compound	space group	functional	V/N [Å3/atom]
monoclinic AcBrO₄Ru	C2/m, monoclinic	r2SCAN	21.1
trigonal BaLa	P-3m1, trigonal	HSE03+SOC	49.8
tetragonal Ir₃Mg₂PdSn₄	P-4m2, tetragonal	r2SCAN	20.4
tetragonal Hf₂O₅Pd	P4/mbm, tetragonal	r2SCAN	13.2